formula & symmetry & theory & electronic DOS at the Fermi energy [per eV per atom] \\
\hline
cubic Cu1 Ni1 Sn1 Y1 & F$\bar{4}$3m, #216 & DFT (r2SCAN) & 0.39 \\
monoclinic Ce3 Cs2 S6 & C2/m, #12 & r2SCAN+rVV10 & 1.26 \\
Sc6AuZn5 & Cmmm & DFT (r2SCAN) & 0.67 \\
orthorhombic Al1 Rh6 Zn5 & Cmmm, #65 & DFT (r2SCAN) & 0.38 \\